Simulation summary

BaTe4O9 [#15], Te self-interstitial by r2SCAN with HSE06 band edges (remark: further charges may be stable) => zero phonon line (electron capture at charge +1) 2.56 eV, relaxation energy (electron capture at charge +1) 0.66 eV, mean phonon energy (electron capture at charge +1) 58 meV, lower bound on the Huang Rhys factor (electron capture at charge +1) 11.4, classical barrier to nonradiative capture (electron capture at charge +1) 1.37 eV, emission peak if radiative (electron capture at charge +1) 1.90 eV